Simulation summary

compound, space group, method, unit cell volume (hexagonal axes) [Å³], number of atoms in the cell
ScGeS3, R-3, rev-vdW-DF2, 650.7, 30